Co3Ta2P [P6_3/mmc] / r²SCAN / hull distance: 56 meV/atom / E_coh: 5.99 eV per atom / N(EF): 0.71 per eV per atom / unrenormalised electronic heat capacity coefficient: 10.02 mJ/(mol K²) / density ρ: 12.88 g/cm³ / energy of formation including the spin-orbit interaction: -0.415 eV per atom
MnPmOSe2 [P4/nmm] / r²SCAN / hull distance: 57 meV/atom / N(EF): 0.25 per eV per atom / unrenormalised electronic heat capacity coefficient: 3.00 mJ/(mol K²) / density ρ: 6.14 g/cm³ / total magnetic moment without the 4f contribution: 4 μB per formula unit
In4Rh [P4/mmm], (001) facet, 12.0 Å thick / PBEsol+DMFT / γ: 4.400 mJ/(mol K²)
IrLaPF [P4/nmm] / r²SCAN / hull distance: 32 meV/atom / E_coh: 6.12 eV per atom / N(EF): 0.08 per eV per atom / unrenormalised electronic heat capacity coefficient: 0.80 mJ/(mol K²) / density ρ: 9.32 g/cm³ / energy of formation including the spin-orbit interaction: -2.285 eV per atom
CrSnO4B [Pnma] / r²SCAN+U / constant-volume heat capacity (Cv, 50 K): 16.1 J/(mol K) / constant-volume heat capacity (Cv, 100 K): 44.1 J/(mol K) / constant-volume heat capacity (Cv, 200 K): 88.9 J/(mol K) / constant-volume heat capacity (Cv, 298 K): 116.2 J/(mol K) / constant-volume heat capacity (Cv, 600 K): 151.9 J/(mol K) / constant-volume heat capacity (Cv, 1000 K): 165.2 J/(mol K)
Cu6Sn5 (Sn → Zn substitution at 2 of 10 Sn sites) / r²SCAN / relative volume of formation: -4.11 % / formation enthalpy: -0.0349 eV/atom / signed distance to the convex hull of competing phases (negative if stable): 0.023 eV/atom
LiMgPdSn-type SnCoFeTi, (110) facet, 6.3 Å thick / PBEsol+DMFT / γ: 45.76 mJ/(mol K²)
non-crystalline 55SiO2·37CaO·8TiO2 / r²SCAN+rVV10 (remark: a learned potential made the glass) / phonon entropy Sph (T = 300 K): 2.02 k_B per atom / zero-point energy per atom: 87.9 meV/atom
Ba6InSi2 [Immm] / r²SCAN / hull distance: 46 meV/atom / E_coh: 3.06 eV per atom / N(EF): 0.21 per eV per atom / unrenormalised electronic heat capacity coefficient: 4.41 mJ/(mol K²) / density ρ: 4.30 g/cm³
chalcopyrite silver aluminium diselenide (AgAlSe2) / r²SCAN / average linear thermal expansion coefficient at 300 K: 5.787 ppm/°C / mode-averaged Grüneisen parameter at T = 300 K: 0.660 / isobaric heat capacity Cp at T = 300 K: 92.72 J/(mol K) / entropy S at T = 298.15 K: 151.28 J/(mol K)
Al3AuZr3 [Cmcm] / r²SCAN / hull distance: 79 meV/atom / E_coh: 5.01 eV per atom / N(EF): 0.54 per eV per atom / unrenormalised electronic heat capacity coefficient: 8.96 mJ/(mol K²) / density ρ: 6.80 g/cm³ / energy of formation including the spin-orbit interaction: -0.560 eV per atom
Sn3Co6V2Ti [Immm], P = 16 GPa / PBEsol+DMFT / γ: 99.40 mJ/(mol K²)